Calculated properties

We ran optB88-vdW on K2BaIrO4 [I-4m2] (remark: doubtful) and found that its orientationally averaged effective hole mass (harmonic average) is 3.402 mₑ.
When α-Ga4GeO8 [C2/m] (under uniaxial strain of -3% in the [010] direction) is calculated with MACE-MPA-0 (machine-learned potential), the total energy per atom referenced to zero strain is 8.559 meV/atom and the uniaxial stress (tension positive) is -8.147 GPa.
When Hf3Ni2Ge3(0 1 0) surface [Cmcm] is calculated with RPBE, the non-dissociative N2 adsorption energy with the RPBE functional is -0.85 eV.
We ran PET-MAD-S 1.6 (machine-learned potential) on Cs4Au2PAs [Amm2] and found that its mean atomic volume is 36.2 A^3/atom.
When CaBiCr2O8 [F222] is calculated with r2SCAN+U (remark: has imaginary modes; without LO-TO splitting), the maximum zone-center phonon frequency (no LO-TO splitting) is 889 cm-1.
When MgHg4S3Se2 [R3m] is calculated with r2SCAN meta-GGA, the mass density is 6.723 g/cc, the mean nearest-neighbour (NN) spacing is 2.562 Å, the unit cell dimension a is 4.226 Å, the lattice constant c is 51.77 Å and the mean bond length between the Hg site and its 4 nearest neighbours is 2.613 Å.
We ran r2SCAN+rVV10 on CsPuSnSe3 [P21/m] and found that its mean atomic volume is 35.4 A^3/atom.
We ran r2SCAN+U on Ba3CrU2O9 [Cm] and found that its mean Ba Bader volume is 23.3 Å³, its mean Cr Bader volume is 7.9 Å³, its mean U Bader volume is 15.3 Å³ and its mean O Bader volume is 13.8 Å³.
We ran r2SCAN meta-GGA on Sr2Ag5Ga5 [Pmmm] and found that its calculated energy band gap is 0.00 eV.
When GaB2N3 [P3m1] is calculated with r2SCAN meta-GGA, the softest optical mode frequency at q = 0 (negative if unstable) is 207.0 cm-1.
We ran optB86b-vdW on Nb3C2 [C2/m] (remark: doubtful: it includes the strain energy of another functional's geometry) and found that its E_f is -0.64 eV atom⁻¹.
When Ba2PdZnAl6 [R-3m] is calculated with r2SCAN meta-GGA, the 5p orbital population per Ba atom (occupied states) is 6.0, the E_F-referenced center of mass of the occupied Ba 5p partial DOS is -14.14 eV, the 4d orbital population per Pd atom (occupied states) is 9.4, the E_F-referenced center of mass of the occupied Pd 4d partial DOS is -4.61 eV, the 3d orbital population per Zn atom (occupied states) is 9.9 and the E_F-referenced center of mass of the occupied Zn 3d partial DOS is -7.54 eV.
We ran HSE06 hybrid DFT on Cs8Hg7RuH8F48 [P1] and found that its calculated energy band gap is 0.27 eV.
When ZrSi2C3 [Imm2] (-3.6% biaxial strain parallel to (100), zero out-of-plane strain) is calculated with r2SCAN-L, the calculated energy band gap is 0.30 eV.
We ran HSEsol on Pt2AuCu(11-20) surface [P63/mmc] (6.9 Å slab) (remark: doubtful) and found that its work function φ is 4.92 eV.
We ran r2SCAN meta-GGA on NaAg5Po2F2 [I4/mmm] (remark: doubtful: the cell and its end members may not have kept one structure) and found that its mixing energy relative to Na3PoF and Ag3PoF in the Pm-3m structure is -17.81 meV/atom.
We ran r2SCAN meta-GGA on Cr2Pt3 [I4/mmm] (remark: doubtful: it relaxed to a cell whose proportions differ from the given one's by over 8%) and found that its E_f is -0.26 eV atom⁻¹.
We ran r2SCAN meta-GGA on a neutral vacant O site (Va_O) (site 3 of 6) in HfTi2O6 [P1] (36-site supercell) and found that its maximum atom-resolved spin moment is 0.498 μB.
We ran r2SCAN meta-GGA on the random-alloy phase of Zn0.75Cr0.25O [P63/mmc] and found that its E_f is -1.59 eV atom⁻¹.
We ran r2SCAN+U on ZrTiMoO6 [Pc] and found that its N_v at room temperature is 5.3e+19 cm^-3, its energy offset ΔE to the next same-spin valence band is 0.23 eV and its separation of the valence-band edges of the two spin channels is 1.16 eV.
When La2CoCrO6 [R-3] is calculated with r2SCAN+U and HSE06, the maximum polar LO phonon wavenumber is 709 cm-1.
We ran r2SCAN meta-GGA on ordered MgTe0.75S0.25 [Cm] and found that its calculated energy band gap is 2.47 eV.
When Hg-1223 [P4/mmm] is calculated with r2SCAN shifted to the HSE06 gap, the refractive index for 589 nm light polarised normal to the c axis is 3.37 and the c-axis refractive index at 589 nm is 2.24.
We ran r2SCAN+rVV10 with HSE06 band edges on a vanadium atom occupying a Cu lattice site in AgCuGa2Te2Se2 [C2] (growth conditions giving the lowest defect formation energy) (remark: further charges may be stable) and found that its defect formation energy ΔH_D,q (q = +2, E_F = E_V) is 0.58 eV and its defect formation energy ΔH_D,q (q = +1, E_F = E_V) is 0.62 eV.